Crystal  Space group  Case  Functional  Result
Ge3TeSe2  P3m1  (11-20) surface  r2SCAN+rVV10  surface formation energy 0.40 J/m2
VNi4Pd3  I4/mmm  -  r2SCAN  E_f -0.06 eV/atom